## Mo2SiGe (P21)
PBE results
conventional cell volume (8 atoms): 120.5 Å³

## KZnFeF6 (Imma)
r²SCAN+U results
cell volume V (Z = 4): 553.7 Å³

## Hf<sub>2</sub>ZrNi<sub>9</sub> (P4/mmm)
r²SCAN results
unit cell volume (Z = 1): 152.2 Å³

## Co<sub>2</sub>BPSe<sub>6</sub> (P2<sub>1</sub>/m)
r²SCAN+rVV10 results
unit cell volume: 381.8 Å³
number of formula units Z: 2

## Mg<sub>3</sub>Zn<sub>4</sub>Se<sub>7</sub> (R3m)
HSE12 results
unit cell volume (hexagonal axes, Z = 3): 1024 Å³

## Ge<sub>8</sub>Se<sub>3</sub>Te<sub>5</sub> (Cm)
r²SCAN results
unit cell volume (32 atoms): 843.0 Å³

## MgCr<sub>2</sub>S<sub>4</sub> (Fd-3m)
r²SCANh results
volume of the unit cell: 1054 Å³
number of atoms in the cell: 56
volume per atom: 18.82 Å³

## FeMo<sub>3</sub>Al<sub>2</sub> (P3m1)
PBEsol results
remark: not the ground state
unit cell volume: 85.61 Å³
number of atoms in the cell: 6